Calculated properties

Formula & Space group & Case & Functional & Remark & Result \\
\hline
Na2CeNpBr8 & P-1 & - & r²SCAN+U & - & electron effective mass 14.00 m_e \\
F4SrV & Cmc21 & - & r²SCAN+U & - & atomic volume 14.3 Å³/atom \\
Cu2RhIrRe2S8 & I-42m & - & hybrid DFT (HSE06) & - & atomic volume 16.6 Å³/atom \\
BaBrN3 & P21/m & - & HSE06+BSE & - & 50th-percentile optical transition energy 8.204 eV \\
Cu2SiSeS2 & Imm2 & F on Se's site & r²SCAN with HSE06 band edges & - & emission linewidth at room temperature for hole capture by the 0 charge state 0.23 eV \\
Mn3Si2Te6 & P-31c & - & r²SCAN+rVV10 & - & Mn RMS displacement per axis at 298 K 0.128 Å; Si RMS displacement per axis at 298 K 0.099 Å; Te RMS displacement per axis at 298 K 0.107 Å \\
C11H8BrN3O3 & P21 & - & hybrid DFT (HSE06) & - & computed band gap E_g 3.19 eV \\
GeN2Sc4Si & P-6m2 & - & DFT (r2SCAN) & - & ΔE_f -1.39 eV per atom \\
Pt4CuZn5 & P4/mmm & - & DFT (r2SCAN) & - & ρλ product along the least favorable axis 12.8 ×10⁻¹⁶ Ω m² \\
AlCo3Ga2 & I4/mmm & I4/mmm configuration, 56% heteroatomic pairs & MS-B86bl & doubtful: it includes the strain energy of another functional's geometry & ΔE_f -0.42 eV per atom \\
C3H2N2O3 & P21/c & - & r²SCAN+rVV10 & - & modulus of elasticity in shear 9.6 GPa; Young's modulus (Y) 25.0 GPa; Poisson's ratio (μ) 0.31; theoretical density 1.81 g/cc; inverse volume compressibility 19.1 GPa; universal anisotropic index 5.5 \\
CaGeNiSi2 & I4mm & - & DFT (r2SCAN) & - & V_zz(Si) 5.40 ×10²¹ V/m²; quadrupole asymmetry parameter for silicon 0.15 \\
Nb3S5 & P1 & holes & HSE06 + spin-orbit coupling & - & peak τ-scaled power factor σS²/τ at room temperature 1.6 ×10¹⁰ W/(m K² s); peak τ-scaled power factor σS²/τ at 600 K 4.8 ×10¹⁰ W/(m K² s); peak τ-scaled power factor σS²/τ at 900 K 8.8 ×10¹⁰ W/(m K² s) \\
As2BaMgSr & Cmc21 & - & r²SCAN+rVV10 & - & ΔE_hull 0.0 meV/atom; cohesive energy (E_coh) 3.72 eV per atom; theoretical density 4.40 g/cc \\
AuPd6W & P4/mmm & - & DFT (r2SCAN) & - & interband part of Im ε(ω) at a photon energy of 0.5 eV 59; interband part of Im ε(ω) at a photon energy of 0.75 eV 49; interband part of Im ε(ω) at a photon energy of 1 eV 50; interband part of Im ε(ω) at a photon energy of 1.25 eV 51; interband part of Im ε(ω) at a photon energy of 1.5 eV 62; interband part of Im ε(ω) at a photon energy of 2 eV 38 \\
CoF6FeNi & P42nm & - & r²SCAN+U & - & bulk modulus B_0 118 GPa \\
O25P6Sr10 & P3 & - & DFT (r2SCAN) & - & atomic volume 14.6 Å³/atom \\
O6PtSr2Zn & C2/m & - & hybrid DFT (HSE06) & - & largest absolute integrated magnetization in any Pt atomic sphere 0.66 μB; largest absolute integrated magnetization in any O atomic sphere 0.18 μB \\
CuMn2(PO4)2 & P-1 & at 300 K & r²SCAN+U & - & cubic force at classical thermal amplitudes (% of harmonic) 14; percentage contribution of four-phonon processes to the scattering of heat-carrying phonons 8; percentage contribution of tunneling to thermal conductivity 4 \\
InPd7 & I4/mmm & - & MACE-MPA-0 (machine-learned potential) & - & Voigt–Reuss–Hill shear modulus 45.85 GPa; isotropic Young's modulus in the Voigt–Reuss–Hill (VRH) scheme 124.0 GPa; elastic stiffness c11 174.8 GPa; elastic stiffness c12 118.1 GPa; elastic stiffness c13 126.6 GPa; elastic stiffness c33 167.7 GPa \\
CaGe2In3La2Pd & Amm2 & - & DFT (r2SCAN) & - & modulus of elasticity in shear 39.2 GPa; Young's modulus (Y) 98.4 GPa; Poisson's ratio (μ) 0.26; theoretical density 6.89 g/cc; inverse volume compressibility 66.8 GPa; universal anisotropic index 0.40 \\
As3AuTi2 & P-4m2 & - & DFT (r2SCAN) & - & lowest optical phonon frequency at Γ (imaginary shown as negative) 59.56 cm-1 \\
CaMnP2W & I-4m2 & - & PBEsol+DMFT & - & largest persistent d-electron local moment in the paramagnet 2.218 μB; largest instantaneous d-shell magnetic moment 2.707 μB \\
C13H21Cl2Ir & P-1 & - & r²SCAN+rVV10 & - & average atomic basin volume of iridium from Bader analysis 16.8 Å^3; average atomic basin volume of carbon from Bader analysis 8.8 Å^3; average atomic basin volume of hydrogen from Bader analysis 6.5 Å^3; average atomic basin volume of chlorine from Bader analysis 29.7 Å^3 \\